With r²SCAN+D3(BJ), we obtain for CuPt-ordered In2AsSb a unit cell volume (hexagonal axes) of 376.1 Å³ and a number of formula units Z of 3.

With r²SCAN+D4, we obtain for ZnCN2 (R-3m) a unit cell volume (hexagonal axes, Z = 3) of 125.8 Å³.

Calculations on TiNbGe (P4/nmm) with PET-OMAD-S (machine-learned potential) yield a unit cell volume (Z = 2) of 96.20 Å³.

Calculations on Y3ScS4 (Pm-3m) with SevenNet-l3i5 (machine-learned potential) yield a unit cell volume (8 atoms) of 163.5 Å³ and a volume per atom of 20.44 Å³.

Calculations on CoTiAl2 (P4/mmm) with DFT (PBE) yield a unit cell volume (4 atoms) of 55.53 Å³.

Calculations on BaCuTeO6 (P312) with DFT (PBEsol) yield a unit cell volume of 131.3 Å³, a number of formula units Z of 1 and a volume per atom of 14.59 Å³.

With MACE-MPA-0 (machine-learned potential), we obtain for InPtAgGa (F-43m) a unit cell volume (Z = 4) of 293.0 Å³.

With DFT (r2SCAN), we obtain for SrNiGe3 (I4mm) a unit cell volume of 189.9 Å³ and a number of formula units Z of 2.

With DFT (r2SCAN), we obtain for Sc3Al3PNO6 (Cm) a unit cell volume (28 atoms) of 333.7 Å³.

Calculations on wurtzite MnSe with DFT (r2SCAN) (remark: not the ground state) yield a unit cell volume of 104.1 Å³, a number of atoms in the cell of 4 and a volume per atom of 26.04 Å³.

Calculations on B2TeF6 (C2) with r²SCAN+rVV10 yield a unit cell volume of 833.2 Å³ and a number of formula units Z of 6.

Calculations on GeTe (Pnma) with rVV10 yield a unit cell volume of 233.0 Å³ and a number of formula units Z of 4.

With MEAM (force field), we obtain for Ca4Mg (I4/m) a unit cell volume (Z = 2) of 381.3 Å³.

Calculations on Au2BiAsO8 (C2) with DFT (PBE) yield a unit cell volume of 414.5 Å³, a number of formula units Z of 2 and a volume per atom of 17.27 Å³.

With PET-OMAD-S+D3(BJ) (machine-learned potential), we obtain for In2GaN2As (Imm2) a unit cell volume (12 atoms) of 204.1 Å³ and a volume per atom of 17.01 Å³.

Calculations on WRuAg2 (Ama2) with DFT (r2SCAN) yield a unit cell volume (16 atoms) of 260.1 Å³ and a volume per atom of 16.26 Å³.

Calculations on Ba3As2Bi (P-62m) with rMS-RPBEl yield a unit cell volume (Z = 2) of 484.9 Å³.

Calculations on NpOBr (R-3m) with r²SCAN+rVV10 yield a unit cell volume (hexagonal axes, 18 atoms) of 410.4 Å³.

Calculations on SrNdNi2Ge4 (Amm2) with DFT (r2SCAN) yield a unit cell volume of 305.4 Å³, a number of atoms in the cell of 16 and a volume per atom of 19.09 Å³.

With DFT (r2SCAN), we obtain for BaLa2O4 (P21/m) a unit cell volume of 296.5 Å³ and a number of formula units Z of 2.

Calculations on Ta (I4/mmm) with MACE-MPA-0 (machine-learned potential) yield a unit cell volume (2 atoms) of 37.08 Å³.

Calculations on YNiAl5 (P4/mmm) with DFT (r2SCAN) yield a unit cell volume (Z = 1) of 120.1 Å³.

With MACE-MPA-0 (machine-learned potential), we obtain for WMoRh6 (P-6m2) a unit cell volume of 114.7 Å³, a number of formula units Z of 1 and a volume per atom of 14.34 Å³.

With DFT (r2SCAN), we obtain for Zr8Mo (I4/mmm) a unit cell volume of 399.1 Å³, a number of atoms in the cell of 18 and a volume per atom of 22.17 Å³.

With DFT (r2SCAN), we obtain for Cd3Hg3S2Se4 (P-3m1) a unit cell volume of 269.2 Å³ and a number of atoms in the cell of 12.

With r²SCAN+rVV10, we obtain for Rb2Sc2PaS6 (C2/m) a unit cell volume (22 atoms) of 601.3 Å³.

With DFT (PBE), we obtain for beta-Co a unit cell volume (4 atoms) of 43.63 Å³.

Calculations on Ba6Lu6RhPd24Zn8 (Pm-3m) with DFT (r2SCAN) yield a unit cell volume of 893.3 Å³ and a number of atoms in the cell of 45.

With r²SCAN+D4, we obtain for NH4HPCl3 (P21) a unit cell volume of 315.2 Å³, a number of atoms in the cell of 20 and a volume per atom of 15.76 Å³.

Calculations on BiTaO4 (Pnna) with RPBE yield a unit cell volume (24 atoms) of 356.6 Å³ and a volume per atom of 14.86 Å³.

With DFT (r2SCAN), we obtain for NaTlF4 (I41/amd) a unit cell volume of 308.9 Å³ and a number of atoms in the cell of 24.

With DFT (LDA), we obtain for Ta3W5 (Im-3m) a unit cell volume (16 atoms) of 254.7 Å³.